DFT results

1. MnRb2SeS2 (C2/m, No. 12): r2SCAN+rVV10 mean atomic volume 29.8 Å^3/atom